First-principles data

[r2SCAN] Pd3Te2 [R32]: ΔH_f = -0.40 eV/atom
[PBEsol] LaAgSeTe [No. 14]: ΔH_f = -1.22 eV/atom
[r²SCAN+rVV10] CsTlNpTe₃ [No. 11]: ΔH_f = -1.00 eV/atom
[r2SCAN] Cu₈TeS₄ [No. 8]: ΔH_f = -0.15 eV/atom